Calculated properties

At the r2SCAN+rVV10 level, the Cu(111) (Fm-3m)/InF3(0001) (R-3c) interface shows a shortest interfacial contact distance of 2.05 Å and a potential step due to the interface dipole of -1.06 eV.

At the r²SCAN level, a Cd atom occupying a Cu lattice site (CdCu) in rhombohedral copper(I) nitrate (CuNO3) (space group R-3c) (substituted fraction x = 1/8) shows a reflectivity at 589 nm of 45.72 %, an index of refraction at 589 nm of 1.254, an extinction coefficient at 589 nm of 2.040, an index of refraction at 193 nm of 1.475 and an extinction coefficient at 193 nm of 0.774.

According to r²SCAN, rhombohedral MgPd3Zn3 (space group R-3m) has a real relative permittivity (n² − k²) at 633 nm of -13 and an imaginary part of the relative permittivity at 633 nm of 8.6.

At the r²SCAN level, orthorhombic CaAl2 (space group Imma) shows an average atomic basin volume of calcium from Bader analysis of 14.9 Å^3 and an average atomic basin volume of aluminum from Bader analysis of 26.5 Å^3.

According to r²SCAN, TaMoFe (space group P4/nmm) has a ħω_p (intraband, unscreened) of 4.23 eV, a lowest bare plasma energy over all polarisations of 2.29 eV, a ħω of the lowest plasmon of 22.30 eV, an absorptance averaged over the solar spectrum in the opaque limit of 38 %, a visible light transmittance of a 10 nm film of 15 % and a hyperbolic bandwidth of 0.00 eV.

At the HSE06 level, a F interstitial (F(i)) in glassy Hf18.18N18.18O45.45Si18.18 (average over sites) (remark: this method failed its lab check in oxides; a learned potential made the glass; the carrier often lies away from the defect) shows an acceptor level (0/-1) above Ev of 0.87 eV and an acceptor level (0/-1) below Ec of 3.52 eV.

According to r2SCAN+rVV10 with HSE06 band edges, the HoAuSn(110) (F-43m)/CuInS2(110) (I-42d) heterojunction (remark: 4f levels left out) has a valence band offset Ev(HoAuSn) − Ev(CuInS2) of 1.14 eV and a conduction band offset Ec(HoAuSn) − Ec(CuInS2) of -0.0127 eV.

According to r2SCAN+rVV10, tetragonal Ba4Sb2O (space group I4mm) has an isochoric specific heat capacity (298 K) of 0.209 J g⁻¹ K⁻¹.

At the r²SCAN level, a neutral Ge vacancy in Ag6GeO4(SO4) (space group I41/amd) (Ge-rich) shows a ΔEf without atomic relaxation of 9.92 eV.

According to r²SCAN, orthorhombic NaLa4AuO8 (space group Cmmm) has an average Bader charge of Na of 0.87 e, an average Bader charge of La of 2.12 e, an average Bader charge of Au of 1.01 e and an average Bader charge of O of -1.29 e.

At the r2SCAN+rVV10 level, monoclinic NaBaAsS3 (space group P21/c) shows a convex hull distance ΔE_hull of 0.0 meV atom⁻¹, a cohesive energy of 3.93 eV/atom and a crystallographic density Dx of 3.55 g/cc.

According to r2SCAN+rVV10, tetragonal CuAl8 (space group I4/mmm) (+2% equibiaxial strain in (001), other strain components zero) (remark: doubtful) has an E_strain of 9.118 meV atom⁻¹.

According to PBEsol, CaTiCl6 (space group R-3) has a ΔEf of -1.9 eV/atom.

According to PBEsol, trigonal CdHgSeTe (space group P3m1) has a lowest optical phonon frequency at Γ (imaginary shown as negative) of 21.21 1/cm.

According to r²SCAN, trigonal Fe6CoIrPt (space group P-3m1) has a crystallographic density Dx of 11.35 g/cc, a signed distance to the hull of all other phases (positive above) of 23 meV atom⁻¹, a cohesive energy of 5.24 eV/atom and a D(EF) of 0.46 per eV per atom.

At the r²SCAN level, a Co atom occupying a Rh lattice site (CoRh) in tetragonal Y3RhZn2 (space group P4/mmm) (substituted fraction x = 1/4) shows an electronic density of states near the Fermi level (within about 0.4 eV) of 0.631 states/eV per atom, a spin polarisation in the vicinity of the Fermi level of 0.36 %, a net spin magnetic moment per cell of 0.762 Bohr magnetons and a max. atomic spin moment ms of 1.610 Bohr magnetons.

According to r2SCAN+rVV10, Pm-3n V3Sn(111) on P-3m1 Pd3P2S8(0001) (remark: this method failed a lab check: work of separation) has a work of separation of 3.24 J/m2.

According to r²SCAN, Cu2O(SO4) (space group C2/m) (remark: elastically unstable) has an elastic constant C46 of 22.8 GPa.

At the r²SCAN level, SrCoOSe (space group P63mc) shows a convex hull distance ΔE_hull of 23 meV atom⁻¹, a cohesive energy of 4.73 eV/atom and a crystallographic density Dx of 5.01 g/cc.

According to PBEsol, Sc3YN2 (space group P63/mmc) (at 8 GPa) has a volume per atom of 15 Å3/atom.

At the r²SCAN level, Sr2PdGa10 (space group I4/mmm) shows a ΔEf of -0.5 eV/atom.

Experiment gives Cu2HgGeS4 (high-temperature orthorhombic, Pmn21) at ambient pressure a band gap of 1.6 eV. According to r2SCANh, wurtzite-stannite Cu2HgGeS4 (at a pressure of 4 GPa) has a computed band gap of 1.2 eV.

According to r2SCAN+SOC, tetragonal Ti4PtAg (space group P4/mmm) has a ΔEf of -0.4 eV/atom.

At the r²SCAN level, triclinic Na8P8O24·6H2O (space group P-1) shows a mh* at 26° from [10−1] of 8.5 mₑ and a mh* at 5° from [111] of 18 mₑ.